{"compound": "Al3HS4", "space_group": "C2", "method": "r2SCAN", "total spin moment [μB/formula unit]": 0.00}